BaGa4 in I4/mmm, (112)-oriented surface, terminated by Ga over BaGa2 by r²SCAN → electron work function 3.50 eV
Nb2P5 in Pnma, (100)-oriented surface, terminated by P over P by r²SCAN → direction-averaged surface stress (tensile positive) 2.9 N/m
ordered PbGe0.5Sn0.5 in P3m1, ε_biax = -1.6% in the (0001) plane by PET-OMat-S (machine-learned potential) → cell volume per atom 36.0 Å³/atom
Li4Rh2TlIn in P-4m2 by r²SCAN → worst-axis ρ_0λ 11.8 ×10⁻¹⁶ Ω m²
Ba2ZnAs2(010) [Ibam]/CdS(11-20) [P6_3mc] by r2SCAN+rVV10 → work of separation W_sep 0.999 J m⁻², minimum distance across the interface d_min 2.73 Å, dipole-induced potential shift at the interface -2.89 eV
quartz-type GeO2, nitrogen-nitrogen pair (N_O–N_O) by HSE06 → E(+1/0) - E_VBM 3.13 eV, E_CBM - E(+1/0) 2.33 eV, E(0/-2) - E_VBM 4.37 eV, E_CBM - E(0/-2) 1.10 eV
TiTa2Se2S4 in P3m1 by r2SCAN+rVV10 → EFG V_zz (Ti) -5.33 ×10²¹ V/m², asymmetry parameter of the electric field gradient at Ti 0.00, modulus of the titanium nuclear quadrupole coupling e²Qq/h 31.8 MHz, max. NQR freq. (Ti) 6.82 MHz
CaWO4 in I41/a, electrons by r2SCAN with spin–orbit coupling → peak thermoelectric power factor per relaxation time at 300 K 8.6 ×10¹⁰ W/(m K² s), peak thermoelectric power factor per relaxation time at 600 K 16 ×10¹⁰ W/(m K² s), peak thermoelectric power factor per relaxation time at 900 K 18 ×10¹⁰ W/(m K² s)
a-SiSrAlON (24.1 at.% Si, 14.8 at.% Sr, 3.4 at.% Al, 36.9 at.% O and 20.8 at.% N) by r2SCAN+rVV10 (remark: a learned potential made the glass) → average Born effective charge of Al 2.58 e, average Born effective charge of N -2.22 e, average Born effective charge of O -1.92 e, average Born effective charge of Si 2.99 e, average Born effective charge of Sr 2.46 e
P2SSe2 in C2/m by LDA (remark: doubtful: it relaxed to a cell whose proportions differ from the given one's by over 8%) → frequency of the lowest Γ-point optical mode (negative values denote imaginary frequencies) 62.97 cm-1
MnTaO4 in C2/m by r2SCAN+U → modulus of rigidity (G) 65.5 GPa, modulus of elasticity 175 GPa, negative ratio of transverse to axial strain 0.33, calculated density 6.48 g cm⁻³, bulk modulus of elasticity 172 GPa, elastic anisotropy index Aᵁ 1.2
AlN, boron-carbon pair (B_Al–C_N) by HSE06 → metastable E(+2/+1) - E_VBM 1.15 eV, metastable E_CBM - E(+2/+1) 4.45 eV, metastable E(+1/0) - E_VBM 1.11 eV, metastable E_CBM - E(+1/0) 4.49 eV
TiFe4Si3 in P4/mmm, at 300 K by r²SCAN → median mean free path of heat carriers 35 nm, median v_g of heat-carrying phonons 3.9 km/s, median relaxation time of heat-carrying phonons 11 ps
LaAg2Zn10 in Fmmm by r²SCAN → unscreened free-electron (Drude) plasma energy 4.99 eV, minimum Drude plasma frequency over polarization directions 4.32 eV, ħω of the lowest plasmon 11.11 eV, plasmonic FOM (−Re ε/Im ε) at 633 nm 0.48, solar absorptance of an opaque sample 28 %, visible light transmission (VLT) through a 10 nm film 17 %
Li2Ca in Fd-3m, (100)-oriented surface, terminated by Ca over 2 Li by r²SCAN → electron work function 2.80 eV
CaNiP2O7 in P2_1/c by r2SCAN+U → compression modulus 112 GPa